With DFT-r2SCAN, we obtain for orthorhombic Y3RhIr2 (Cmmm, #65) a compressional wave velocity of 4.03 km s⁻¹.